First-principles data

DFT (r2SCAN) gives intermetallic BaMg₃Sn₃ (space group #11) a DOS(E_F) (with SOC) of 0.17 per eV per atom. r2SCAN+rVV10 gives InSbSe₂ (space group #166) a DOS(E_F) (with SOC) of 0.04 per eV per atom. DFT (r2SCAN) gives BaAu2Ga5 (space group Immm) a DOS(E_F) (with SOC) of 0.30 per eV per atom. DFT (r2SCAN) predicts that the lanthanum platinum aluminum silicide La₂Pt₆AlSi (space group #59) has a DOS(E_F) (with SOC) of 0.43 per eV per atom and a cohesive energy including spin-orbit coupling of 5.77 eV per atom. DFT (r2SCAN) predicts that CaPt2ZnAl (space group I-4m2) has a DOS(E_F) (with SOC) of 0.34 per eV per atom and a cohesive energy including spin-orbit coupling of 4.39 eV per atom. DFT (r2SCAN) predicts that Hf3ZrRh2 (space group P4mm) has a DOS(E_F) (with SOC) of 0.68 per eV per atom and a cohesive energy including spin-orbit coupling of 6.33 eV per atom. r2SCAN+rVV10 predicts that the calcium lanthanum yttrium telluride Ca₂LaYTe₄ (space group #10) has a DOS(E_F) (with SOC) of 0.46 per eV per atom. DFT (r2SCAN) gives LiNiUSe3 (space group P21/m) a DOS(E_F) (with SOC) of 0.45 per eV per atom. DFT (r2SCAN) gives the sodium gold plutonium selenide Na₂Au₂PuSe₄ (space group #12) a DOS(E_F) (with SOC) of 0.38 per eV per atom. DFT (r2SCAN) gives Sc₆SiP₂Te₃ (space group #12) a DOS(E_F) (with SOC) of 0.38 per eV per atom. DFT (r2SCAN) predicts that intermetallic Ti₅Co₄Au (space group #123) has a DOS(E_F) (with SOC) of 0.65 per eV per atom. r2SCAN+rVV10 gives intermetallic La₂NiCuBi₄ (space group #115) a DOS(E_F) (with SOC) of 0.48 per eV per atom. DFT (r2SCAN) gives the hafnium iron phosphide HfFe₅P₃ (space group #11) a DOS(E_F) (with SOC) of 0.41 per eV per atom and a cohesive energy including spin-orbit coupling of 4.92 eV per atom. DFT (r2SCAN) gives the rubidium americium oxide RbAmO₂ (space group #194) a DOS(E_F) (with SOC) of 0.39 per eV per atom. DFT (r2SCAN) gives Pt6Al2B (space group Fm-3m) a DOS(E_F) (with SOC) of 0.38 per eV per atom and a cohesive energy including spin-orbit coupling of 5.47 eV per atom. DFT (r2SCAN) gives intermetallic HfTa₂Ru₃ (space group #123) a DOS(E_F) (with SOC) of 0.82 per eV per atom and a cohesive energy including spin-orbit coupling of 7.08 eV per atom. DFT (r2SCAN) predicts that intermetallic Nb₆PtGa (space group #200) has a DOS(E_F) (with SOC) of 1.45 per eV per atom. DFT (r2SCAN) predicts that intermetallic Ca₄IrCu (space group #15) has a DOS(E_F) (with SOC) of 0.53 per eV per atom and a cohesive energy including spin-orbit coupling of 3.30 eV per atom. DFT (r2SCAN) gives CaAu7In2Si2 (space group C2/m) a DOS(E_F) (with SOC) of 0.35 per eV per atom. r2SCAN+rVV10 gives SnLa₄AsS₂ (space group #10) a DOS(E_F) (with SOC) of 0.35 per eV per atom. DFT (r2SCAN) predicts that intermetallic Ba₅Sn₄ (space group #12) has a DOS(E_F) (with SOC) of 0.19 per eV per atom. r2SCAN+rVV10 predicts that Lu₂Ca₂CSb₂ (space group #139) has a DOS(E_F) (with SOC) of 0.03 per eV per atom. DFT (r2SCAN) predicts that the vanadium tungsten phosphide VWP₂ (space group #164) has a DOS(E_F) (with SOC) of 0.48 per eV per atom and a cohesive energy including spin-orbit coupling of 5.40 eV per atom. DFT (r2SCAN) predicts that intermetallic Mg₂IrPt (space group #123) has a DOS(E_F) (with SOC) of 0.28 per eV per atom and a cohesive energy including spin-orbit coupling of 4.33 eV per atom.